Calculated properties

crystal; space group; case; theory; remark; dissociative adsorption barrier of gas-phase CH4 (RPBE) [eV]; transition-state energy ETS for dissociative adsorption of CH4 with the RPBE functional [eV]; dissociative chemisorption energy of CH4 with fragments on neighbouring sites at the RPBE level [eV]
Ti6Pb2O; No. 164; (0001) facet; RPBE; on (0001), next to Ti; 0.805; 0.80; -1.31